First-principles data

MnCo2NiN (space group P4/mmm)
functional: r2SCAN
spontaneous magnetization: 1.62 T
Fermi-level spin polarization: -62 %

Ge2Sb2Te5(0001) grown on cubic ZrO2(111)
functional: r²SCAN+rVV10
interface separation energy: 0.311 J/m²
minimum distance across the interface d_min: 3.27 Å
potential step due to the interface dipole: -0.0970 eV

Na3Tl3VBr8 (space group R-3m)
functional: r²SCAN with spin–orbit coupling
MCA constant: -0.010 MJ/m³
MAE: -0.029 meV per magnetic atom
spin contribution to the magnetization: 0.07 T

Ba3AgIn (space group Cmcm)
functional: r²SCAN+rVV10
log-log slope of magnetic moment versus volume: 3.38
bulk modulus under hydrostatic loading: 17.1 GPa

Cu9Sc5Se12 (space group Pm)
functional: AMSET without the carriers' screening of phonons (r²SCAN's bands fitted to HSE06's, with spin-orbit coupling)
relative contribution of polar optical phonons to electron scattering in the pure crystal at room temperature: 94 %
AMSET n-type PF_best/PF_worst at room temperature and the optimal doping for the best axis: 1000
(S²σ)_max along the best-performing axis (n-type, T = 300 K, AMSET): 11.5 μW/(cm K²)
AMSET n-type conductivity at room temperature for n = 10¹⁹ cm⁻³: 34 S/cm
μ_e (n = 10¹⁹ cm⁻³, 300 K, AMSET): 21 cm2/V·s

Ga2AsBi (space group I-42d)
functional: PBEsol
average volume per atom: 27.0 Å³/atom

Tl3Cr2NpSe6 (space group C2/m)
functional: r²SCAN+rVV10
abs(m_spin) on Cr (SOC): 3.12 μB
abs(m_spin) on Np (SOC): 3.27 μB
net spin magnetisation including spin-orbit coupling: 9.85 μB per formula unit

Hf4V2Ga3C3 (space group C2/c)
functional: r2SCAN
mean Bader atomic volume of hafnium: 13.2 Å³
mean Bader atomic volume of vanadium: 10.0 Å³
mean Bader atomic volume of gallium: 21.0 Å³
mean Bader atomic volume of carbon: 12.7 Å³

TlBiTe2 (space group R-3m), hole transport
functional: r²SCAN with spin–orbit coupling
remark: The undoped crystal's own electrons and holes change the coefficient by 10 μV/K or more up to 10¹⁹ per cm³ at 300 K, up to 10¹⁹ at 600 K and up to 10²⁰ at 900 K, and the second set's often at heavier doping and lower temperature too. Those values, of which some even have their sign reversed, hang on the gap, and on giving electrons and holes the same relaxation time. r2SCAN usually makes a gap too narrow. HSE06 gives these bands a gap of 0.05 eV
S (300 K, doping 1e+18 cm⁻³): 95 μV/K
S (300 K, doping 1e+19 cm⁻³): 173 μV/K
S (300 K, doping 1e+20 cm⁻³): 80 μV/K
S (300 K, doping 1e+21 cm⁻³): 42 μV/K

Tl2Cr2USe6 (space group C2/m)
functional: r²SCAN+rVV10
average volume per atom: 26.5 Å³/atom

Sc2IrAgGa4 (space group Amm2)
functional: r2SCAN
elastic constant C11: 149 GPa
elastic constant C12: 110 GPa
elastic constant C13: 74.0 GPa
elastic constant C22: 194 GPa
elastic constant C23: 78.4 GPa
elastic constant C33: 206 GPa

enargite Cu3AsS4
functional: r2SCAN
G: 36.9 GPa
Young modulus: 96.3 GPa
Poisson ratio (ν): 0.30
ρ_calc: 4.52 g cm⁻³
bulk modulus under hydrostatic loading: 81.3 GPa
A^U: 0.29
measured: density = 4.51 g/cm³ (enargite, natural mineral, 1.2% Fe, 0.6% Zn); Cu3AsS4 (phase not stated): shear modulus = 47.5 GPa (298 K, ultrasound), Young's modulus = 132 GPa (298 K)

non-crystalline SiCN:H (53 at.% Si, 30 at.% C, 7 at.% N and 10 at.% H, density 2.502 g/cm³)
functional: r²SCAN+rVV10
remark: a learned potential made the glass
minimum thermal conductivity κ_min at room temperature from the Cahill model: 1.4 W/mK
κ_min (Cahill-Pohl, high-T limit): 2.0 W/mK
longitudinal sound speed c_L: 8.98 km s⁻¹
transverse acoustic velocity: 5.55 km s⁻¹

LaAlGe (space group I41md)
functional: r2SCAN
remark: may be too low, without LO-TO splitting
high-frequency edge of the phonon DOS: 353 1/cm

KSmTe2 (space group R-3m)
functional: PBEsol
lattice parameter along the a axis: 4.557 Å
lattice constant c: 24.10 Å
ρ_calc: 5.113 g cm⁻³
average nearest-neighbor distance: 3.225 Å
mean bond length at the Sm site for 6-fold coordination: 3.132 Å

SrAg2GeSe2S2 (space group C2)
functional: r2SCAN
r2SCAN band gap before spin-orbit correction: 0.60 eV